{"formula": "CaAl2SiO6", "sg": "Cc, No. 9", "xc": "r²SCAN", "NLO coefficient d_powder [pm/V]": 0.38, "largest second-harmonic generation d coefficient for all-parallel polarisations [pm/V]": 0.88, "Miller's rule coefficient Δ [pm/V]": 0.048}
{"formula": "Zn5In2S8", "sg": "I-4m2, No. 119", "xc": "r²SCAN", "NLO coefficient d_powder [pm/V]": 12.7, "largest second-harmonic generation d coefficient for all-parallel polarisations [pm/V]": 17.4, "Miller's rule coefficient Δ [pm/V]": 0.134}